When Sr2GeAl7 (P-4m2) is calculated with LDA, the unit cell volume is 212.9 Å³ and the number of formula units Z is 1.